First-principles data

Nb<sub>2</sub>RuPdSn<sub>2</sub> in I-42d, tetragonal; r²SCAN (remark: signs depend on the cell's orientation); electrons' part of the Pockels coefficient (r63) 1.55 pm/V; electrons' part of the Pockels coefficient (r41) 1.55 pm/V
LiS2 in P21/c; r²SCAN; energy above hull 39 meV/atom; cohesive energy 3.21 eV/atom; density 2.10 g/cm³
Sr<sub>3</sub>CaI<sub>2</sub>Br<sub>6</sub> in C2/m, monoclinic; r2SCAN+rVV10; calculated band gap 4.5 eV
Al<sub>5</sub>B<sub>2</sub>P<sub>5</sub>As<sub>2</sub> in Imm2, orthorhombic; BLYP; mean electron mass 0.43 electron masses
Zr<sub>2</sub>InN in Cmcm, orthorhombic; r²SCAN; electrons per atom (filled shells, Zr 4d) 2.8; band centre from the Fermi level (filled shells, Zr 4d) -2.73 eV; electrons per atom (filled shells, In 5s) 1.0; band centre from the Fermi level (filled shells, In 5s) -6.55 eV; electrons per atom (filled shells, In 5p) 2.2; band centre from the Fermi level (filled shells, In 5p) -3.19 eV
lithium hexafluorophosphate (LiPF<sub>6</sub>) in R-3, rhombohedral; HSE; calculated band gap 10.8 eV
Hf5VSi4 in P4/m, (100) surface; r²SCAN; work function 3.7 eV
celestine (strontium sulphate), conduction-band electrons; HSE06 with spin–orbit coupling; Seebeck coefficient at 300 K (doping 1e+18 per cm³) -399 μV/K; Seebeck coefficient at 300 K (doping 1e+19 per cm³) -208 μV/K; Seebeck coefficient at 300 K (doping 1e+20 per cm³) -66 μV/K